Simulation summary

Within DFT (r2SCAN), monoclinic InN₄Sc₂Y [P2/m, monoclinic] is found to have a lowest ω_opt(Γ) (< 0 if imaginary) of 118.7 1/cm, a coefficient of linear expansion at 300 K averaged over the three principal axes of 8.535 ×10⁻⁶ K⁻¹, a mean Gruneisen parameter ⟨γ⟩ (300 K) of 1.858, a C_P(T = 300 K) of 161.76 J/(mol K) and an entropy S at T = 298.15 K of 153.04 J/(mol K). tetragonal BiHf₂Nb [P4/mmm, tetragonal] was studied in DFT (r2SCAN), where its distance to the convex hull equals 0.0 meV/atom, its cohesion energy equals 5.52 eV atom⁻¹, its D(E_F) equals 0.58 per eV per atom, its unrenormalized Sommerfeld coefficient γ_0 equals 5.44 mJ/(mol K²), its crystal density equals 12.75 g/cc and its ΔH_f (incl. SOC) equals -0.137 eV atom⁻¹. Within DFT (r2SCAN), monoclinic LiNa₂O₆Pt₂ [C2/m, monoclinic] is found to have a distance to the convex hull of 26 meV/atom, a cohesion energy of 4.14 eV atom⁻¹, a D(E_F) of 0.53 per eV per atom, an unrenormalized Sommerfeld coefficient γ_0 of 13.8 mJ/(mol K²), a crystal density of 6.96 g/cc and a ΔH_f (incl. SOC) of -1.241 eV atom⁻¹. Within DFT (r2SCAN), monoclinic FeLaPdSb₂ [P2₁/m, monoclinic] is found to have a distance to the convex hull of 131 meV/atom, a cohesion energy of 4.22 eV atom⁻¹, a D(E_F) of 0.39 per eV per atom, an unrenormalized Sommerfeld coefficient γ_0 of 4.65 mJ/(mol K²), a crystal density of 8.11 g/cc and a ΔH_f (incl. SOC) of -0.662 eV atom⁻¹. trigonal Mn₂O₉ScSr₃ [P-3m1, trigonal] was studied in r²SCAN+U, where its distance to the convex hull equals 17 meV/atom, its D(E_F) equals 0.23 per eV per atom, its unrenormalized Sommerfeld coefficient γ_0 equals 8.2 mJ/(mol K²) and its crystal density equals 5.26 g/cc. tetragonal GeSi₃ [P-4m2, tetragonal] was studied in DFT (r2SCAN), where its mean atomic volume V_at (T = 300 K) equals 20.85 A^3/atom, its density at 300 K equals 3.12 g/cc, its static bulk modulus B_0 equals 91 GPa, its bulk modulus K at T = 0 K equals 89 GPa, its bulk modulus K at T = 300 K equals 89 GPa and its isobaric heat capacity at 300 K equals 82.8 J/(mol K). Within r²SCAN+rVV10, tetragonal FePSrZn [P4/nmm, tetragonal] is found to have a distance to the convex hull of 186 meV/atom, a cohesion energy of 3.55 eV atom⁻¹, a D(E_F) of 0.48 per eV per atom, an unrenormalized Sommerfeld coefficient γ_0 of 4.48 mJ/(mol K²) and a crystal density of 4.87 g/cc. Within PBEsol+DMFT, V3Si5Ge [C2] is found to have a γ of 20.736 mJ/(mol K²). orthorhombic Bi₂InO₅ [Pnma, orthorhombic] was studied in DFT (r2SCAN), where its distance to the convex hull equals 97 meV/atom, its cohesion energy equals 3.95 eV atom⁻¹, its D(E_F) equals 0.18 per eV per atom, its unrenormalized Sommerfeld coefficient γ_0 equals 3.36 mJ/(mol K²), its crystal density equals 8.56 g/cc and its ΔH_f (incl. SOC) equals -1.182 eV atom⁻¹. Within PBEsol+DMFT, Ti3Ru [Fm-3m] (at 2.5 GPa) is found to have a γ of 23.464 mJ/(mol K²). trigonal Cd₂Na₁₄O₉ [P-3, trigonal] was studied in DFT (r2SCAN), where its S_vib(50 K) equals 38 J/(mol K), its S_vib(100 K) equals 162 J/(mol K), its S_vib(200 K) equals 432 J/(mol K), its S_vib(298 K) equals 638 J/(mol K), its S_vib(600 K) equals 1045 J/(mol K) and its S_vib(1000 K) equals 1358 J/(mol K). Within DFT (r2SCAN), monoclinic La₃MgY [C2/m, monoclinic] is found to have a distance to the convex hull of 28 meV/atom, a cohesion energy of 3.56 eV atom⁻¹, a D(E_F) of 0.86 per eV per atom, an unrenormalized Sommerfeld coefficient γ_0 of 10.20 mJ/(mol K²) and a crystal density of 5.11 g/cc. Within PBEsol+DMFT, Ti4Ru2Fe4Ir2Zn3Ga [Fmm2] (at 4 GPa) is found to have a γ of 115.36 mJ/(mol K²). Within DFT (r2SCAN), monoclinic C₄La₃Rh [C2/m, monoclinic] is found to have a distance to the convex hull of 34 meV/atom, a cohesion energy of 6.37 eV atom⁻¹, a D(E_F) of 0.22 per eV per atom, an unrenormalized Sommerfeld coefficient γ_0 of 4.24 mJ/(mol K²) and a crystal density of 6.60 g/cc. Within DFT (r2SCAN), Cu2SnS2 [Pm] is found to have a heat capacity at constant volume (50 K) of 54.0 J/(mol K), a heat capacity at constant volume (100 K) of 85.0 J/(mol K), a heat capacity at constant volume (200 K) of 110.0 J/(mol K), a heat capacity at constant volume (298 K) of 117.5 J/(mol K), a heat capacity at constant volume (600 K) of 123.0 J/(mol K) and a heat capacity at constant volume (1000 K) of 124.0 J/(mol K). Ti4Rh3Pd2 [C2/m] was studied in DFT (r2SCAN), where its distance to the convex hull equals 103 meV/atom, its cohesion energy equals 5.46 eV atom⁻¹, its D(E_F) equals 0.59 per eV per atom, its unrenormalized Sommerfeld coefficient γ_0 equals 12.51 mJ/(mol K²) and its crystal density equals 8.75 g/cc. Within PBEsol+DMFT, trigonal CrSi₄TaTi₄ [P3m1, trigonal] is found to have a γ of 42.84 mJ/(mol K²). Within DFT (PBEsol), orthorhombic GeO₄Sn [Cmmm, orthorhombic] is found to have a lowest ω_opt(Γ) (< 0 if imaginary) of 116.6 1/cm, a coefficient of linear expansion at 300 K averaged over the three principal axes of 4.525 ×10⁻⁶ K⁻¹, a mean Gruneisen parameter ⟨γ⟩ (300 K) of 0.997, a C_P(T = 300 K) of 110.16 J/(mol K) and an entropy S at T = 298.15 K of 101.58 J/(mol K). Within DFT (r2SCAN), YbSiO3 [Pm-3m] is found to have a distance to the convex hull of 254 meV/atom, a cohesion energy of 6.00 eV atom⁻¹, a D(E_F) of 0.21 per eV per atom, an unrenormalized Sommerfeld coefficient γ_0 of 2.55 mJ/(mol K²), a crystal density of 8.83 g/cc and a ΔH_f (incl. SOC) of -2.936 eV atom⁻¹. VRh6Al [P4/mmm] was studied in DFT (r2SCAN), where its distance to the convex hull equals 30 meV/atom, its cohesion energy equals 5.59 eV atom⁻¹, its D(E_F) equals 0.67 per eV per atom, its unrenormalized Sommerfeld coefficient γ_0 equals 12.64 mJ/(mol K²) and its crystal density equals 10.67 g/cc. Within DFT (r2SCAN), orthorhombic BiCmRu₂O₇ [Imma, orthorhombic] is found to have a distance to the convex hull of 9 meV/atom, a cohesion energy of 5.26 eV atom⁻¹, a D(E_F) of 0.17 per eV per atom, an unrenormalized Sommerfeld coefficient γ_0 of 0.48 ×10⁻⁴ k_B/K per atom, a crystal density of 9.26 g/cc and a net magnetisation of 0.00 μB per formula unit. orthorhombic CuGe₂P₃ [Imm2, orthorhombic] was studied in DFT (r2SCAN), where its S_vib(50 K) equals 12.6 J/(mol K), its S_vib(100 K) equals 43.8 J/(mol K), its S_vib(200 K) equals 106.8 J/(mol K), its S_vib(298 K) equals 156.0 J/(mol K), its S_vib(600 K) equals 253.2 J/(mol K) and its S_vib(1000 K) equals 327.6 J/(mol K). FeNi8 [I4/mmm] was studied in DFT (r2SCAN), where its S_vib(50 K) equals 8.1 J/(mol K), its S_vib(100 K) equals 54.0 J/(mol K), its S_vib(200 K) equals 158.4 J/(mol K), its S_vib(298 K) equals 235.8 J/(mol K), its S_vib(600 K) equals 385.2 J/(mol K) and its S_vib(1000 K) equals 498.6 J/(mol K). Rh2CoSe6 [C2/m] was studied in PBEsol+DMFT, where its γ equals 7.344 mJ/(mol K²).